DFT results

compound	space group	theory	ΔE(VB1–VB2) [eV]
HfNaCsBr6	P-31c, trigonal	r2SCAN+rVV10	0.00
ScN3H9Cl3	P-1, triclinic	r2SCAN+rVV10	0.01
K2CsBr3	P-3m1, trigonal	r2SCAN+rVV10	0.00
C16H13N3O3	R3	r2SCAN+rVV10	0.01